Calculated properties

When CoNi$_{3}$Cu$_{6}$ (C2, No. 5) is calculated with DFT-HSE06 (remark: doubtful: it includes the strain energy of another functional's geometry), the ΔE$_{mix}$ vs. Immm Co$_{2}$Cu$_{3}$ and Immm Ni$_{2}$Cu$_{3}$ is -10.80 meV per atom.